{"formula": "W2VSe4Te2", "sg": "P3m1", "xc": "DFT-LDA", "DOS near EF (about ±0.2 eV) [states/eV per atom]": 0.354, "spin polarization near the Fermi level [%]": -6.60, "maximum local spin moment [μ_B]": 0.634}
{"formula": "AlTl2LiF6", "sg": "Fm-3m", "xc": "GGA-PBEsol", "volume per atom [Å³/atom]": 13.3}